r2SCAN run on orthorhombic NbF [Cmmm] finished: total magnetization = 0.00 μB per formula unit
r²SCANh run on CaTa2N4 [Ama2] finished: total magnetization = 0.00 μB per formula unit
r²SCAN+rVV10 run on Ag2SiSe3 [P1] finished: total magnetization = 0.00 μB per formula unit
r²SCAN+rVV10 run on CsCl-type CaTl finished: total magnetization = 0.00 μB per formula unit
r²SCAN+rVV10 run on rhombohedral Bi4As4Te3 [R-3m] finished: total magnetization = 0.00 μB per formula unit
PBE run on orthorhombic NbRuSi [Ima2] finished: total magnetization = 0.00 μB per formula unit
PW91 run on rhombohedral LaFeO3 finished: total magnetization = 0.00 μB per formula unit
r2SCAN run on cubic Ca3Pt4In4 [I-43m] finished: total magnetization = 0.00 μB per formula unit